First-principles data

Crystal; Symmetry; Theory; Result
MgBe4Te5 (magnesium beryllium telluride); P3m1; r2SCAN+rVV10; "cell volume V (20 atoms) 487.8 Å³; volume per atom 24.39 Å³"
L11 PtCu; R-3m; PET-OMat-S (machine-learned potential); "conventional cell volume (hexagonal axes) 83.52 Å³; number of formula units Z 3"